rev-vdW-DF2 gives a free-standing 2D crystal of trigonal GaTeSiAs (space group P3m1) (4L) a cleavage energy of 0.3 J/m².
HSE06+D3 predicts that a free-standing 2D crystal of triclinic HgHI (space group P1) (2L) has a cleavage energy of 0.1 J/m².